{"formula": "rhombohedral calcium magnesium tungstate", "sg": "R3", "xc": "r²SCAN", "unit cell volume (hexagonal axes) [Å³]": 349.8, "number of atoms in the cell": 30}
{"formula": "hexagonal InHBr2", "sg": "P63/mmc", "xc": "r2SCAN+D3(BJ)", "unit cell volume (8 atoms) [Å³]": 167.9}
{"formula": "cubic indium digermanate", "xc": "r²SCAN", "unit cell volume [Å³]": 924.1, "number of formula units Z": 8}
{"formula": "trigonal Cu2ZnSnO4", "sg": "P-3m1", "xc": "MACE-MPA-0 (machine-learned potential)", "unit cell volume [Å³]": 109.7, "number of formula units Z": 1}
{"formula": "tetragonal Eu2ZnGe2OS6", "sg": "P-421m", "xc": "RPBE", "unit cell volume [Å³]": 579.1, "number of formula units Z": 2}
{"formula": "BaAl(BO3)F2", "sg": "P-62c", "xc": "r²SCAN", "unit cell volume (Z = 2) [Å³]": 193.8, "volume per atom [Å³]": 12.11}
{"formula": "orthorhombic Ti3MoSi2", "sg": "Fmm2", "xc": "r²SCAN", "unit cell volume (Z = 4) [Å³]": 360.9, "volume per atom [Å³]": 15.04}
{"formula": "hexagonal Nb4ZnC2S", "sg": "P-6m2", "xc": "HSE", "unit cell volume [Å³]": 111.8, "number of atoms in the cell": 8}
{"formula": "orthorhombic TiNiSi4", "sg": "Amm2", "xc": "SevenNet-l3i5 (machine-learned potential)", "unit cell volume (12 atoms) [Å³]": 160.5}
{"formula": "orthorhombic InAuAl2P4", "sg": "Pmm2", "xc": "GGA-PBEsol", "unit cell volume [Å³]": 172.9, "number of atoms in the cell": 8, "volume per atom [Å³]": 21.61}
{"formula": "TaON", "sg": "P21", "xc": "r²SCAN", "unit cell volume (Z = 4) [Å³]": 130.6}
{"formula": "cubic BaTiO3", "sg": "Pm-3m", "xc": "PET-OMAD-S (machine-learned potential)", "unit cell volume (Z = 1) [Å³]": 62.78}
{"formula": "Y3Ru2Au", "sg": "P4/mmm", "xc": "LDA", "unit cell volume (Z = 1) [Å³]": 116.9}
{"formula": "Cs3Rb4NaBr8", "sg": "R-3m", "xc": "r2SCAN+rVV10", "unit cell volume (hexagonal axes) [Å³]": 1979, "number of atoms in the cell": 48, "volume per atom [Å³]": 41.22}
{"formula": "monoclinic HfZrGe2O8", "sg": "Cm", "xc": "HSE", "unit cell volume [Å³]": 292.2, "number of formula units Z": 2}
{"formula": "orthorhombic Pb2CdS3", "sg": "Cmcm", "xc": "GGA-PBEsol", "unit cell volume (24 atoms) [Å³]": 572.0, "volume per atom [Å³]": 23.84}
{"formula": "Hg4Mg3Se2Te5", "sg": "R3m", "xc": "r²SCAN", "unit cell volume (hexagonal axes) [Å³]": 1378, "number of formula units Z": 3, "volume per atom [Å³]": 32.80}
{"formula": "cubic Ta3Pd", "sg": "Pm-3n", "xc": "vdW-DF-cx", "unit cell volume [Å³]": 136.2, "number of atoms in the cell": 8}
{"formula": "monoclinic Na3LiSr2O4", "sg": "Cm", "xc": "MACE-MPA-0+D3(BJ) (machine-learned potential)", "unit cell volume [Å³]": 291.1, "number of formula units Z": 2}
{"formula": "CuScGaO4", "sg": "R3m", "xc": "GGA-PBEsol", "unit cell volume (hexagonal axes, 21 atoms) [Å³]": 233.7}
{"formula": "rhombohedral Ti4N3", "sg": "R-3m", "xc": "MACE-MPA-0 (machine-learned potential)", "unit cell volume (hexagonal axes, Z = 3) [Å³]": 225.6}
{"formula": "pyrite-type SiN2", "xc": "LDA", "unit cell volume [Å³]": 86.39, "number of formula units Z": 4, "volume per atom [Å³]": 7.199}
{"formula": "Ag2Cu2F5", "sg": "Imma", "xc": "r2SCAN+U", "unit cell volume (36 atoms) [Å³]": 459.0}
{"formula": "cubic zinc monoxide", "sg": "F-43m", "xc": "rSCAN", "unit cell volume [Å³]": 94.02, "number of formula units Z": 4}
{"formula": "tetragonal BaSrCaRuO6", "sg": "I-4", "xc": "HSE", "unit cell volume (20 atoms) [Å³]": 279.7}
{"formula": "cubic K2TlAsS3", "sg": "P213", "xc": "GGA-PBEsol", "unit cell volume (28 atoms) [Å³]": 798.6}
{"formula": "Ti2ON2", "sg": "P1", "xc": "HSE", "unit cell volume [Å³]": 414.4, "number of atoms in the cell": 40, "volume per atom [Å³]": 10.36}
{"formula": "ScNbSe4", "sg": "P2/m", "xc": "PBE+D3(BJ)", "unit cell volume [Å³]": 132.9, "number of formula units Z": 1, "volume per atom [Å³]": 22.14}
{"formula": "monoclinic Rh4Ni3", "sg": "Cm", "xc": "GGA-PBEsol", "unit cell volume (14 atoms) [Å³]": 172.1}
{"formula": "orthorhombic Ni2Pd2Si", "sg": "Cmmm", "xc": "GGA-PBEsol", "unit cell volume [Å³]": 131.1, "number of formula units Z": 2, "volume per atom [Å³]": 13.11}
{"formula": "antifluorite Li2S", "sg": "Fm-3m", "xc": "r²SCAN", "unit cell volume (Z = 4) [Å³]": 184.8}
{"formula": "cubic Pd6Cu2B", "sg": "Fm-3m", "xc": "GGA-PBEsol", "unit cell volume [Å³]": 485.8, "number of formula units Z": 4}